cubic CuNi3O [Pm-3m] was studied in r2SCAN, where its volume of the conventional unit cell (5 atoms) equals 52.50 Å³.
Within LDA, InSbTe3 [Cmc21] is found to have a volume of the conventional unit cell (20 atoms) of 624.0 Å³ and a volume per atom of 31.20 Å³.
calomel (mercurous chloride) was studied in HSE06, where its volume of the conventional unit cell (8 atoms) equals 245.9 Å³.
monoclinic Ti5HfC4 [C2/m] was studied in r2SCAN, where its volume of the conventional unit cell equals 253.8 Å³ and its number of formula units Z equals 2.
Within PBEsol, SrCaZnBiAs [Cmc21] is found to have a volume of the conventional unit cell (Z = 4) of 542.5 Å³.
monoclinic HfU2Na3N6 [C2/m] was studied in r2SCAN, where its volume of the conventional unit cell equals 338.6 Å³, its number of atoms in the cell equals 24 and its volume per atom equals 14.11 Å³.
trigonal B13C3N12 [P-3m1] was studied in r2SCAN, where its volume of the conventional unit cell (56 atoms) equals 530.3 Å³.
1T-SnSe2 [P-3m1] was studied in r²SCAN+rVV10, where its volume of the conventional unit cell (3 atoms) equals 79.23 Å³.
orthorhombic strontium yttrium oxide (SrY2O4) [Cmcm] was studied in r2SCAN, where its volume of the conventional unit cell (28 atoms) equals 416.1 Å³ and its volume per atom equals 14.86 Å³.
Within CHGNet 0.3.0 (machine-learned potential), CdS [P63mc] is found to have a volume of the conventional unit cell (8 atoms) of 209.7 Å³ and a volume per atom of 26.21 Å³.
orthorhombic PdCs2Se2 [Immm] was studied in r²SCAN+rVV10, where its volume of the conventional unit cell (Z = 2) equals 317.0 Å³.
Within r²SCAN+U, VOF [I4/m] is found to have a volume of the conventional unit cell of 324.5 Å³, a number of formula units Z of 8 and a volume per atom of 13.52 Å³.
Within optB88-vdW, BaPbCoGe2 [I4mm] is found to have a volume of the conventional unit cell (10 atoms) of 234.5 Å³.
rhombohedral TlSc2C [R-3m] was studied in r2SCAN, where its volume of the conventional unit cell (hexagonal axes) equals 223.6 Å³, its number of formula units Z equals 3 and its volume per atom equals 18.63 Å³.
Within r²SCAN+D3(BJ), monoclinic Sb4S3Te3 [P2/m] is found to have a volume of the conventional unit cell of 284.9 Å³ and a number of atoms in the cell of 10.
tetragonal InRhLa2 [P4/mmm] was studied in r²SCAN+rVV10, where its volume of the conventional unit cell (Z = 1) equals 105.5 Å³.